Formula	Symmetry	Method	abs. cross section per particle volume (small sphere in water, 400–700 nm) [μm²/μm³]	abs. cross section per particle volume (small sphere in water, 700–1350 nm) [μm²/μm³]
Al4SrZn6	P-6m2	DFT-r2SCAN	7.5	2.0
AuBaMg3	Pm-3m	DFT-r2SCAN	18	5.4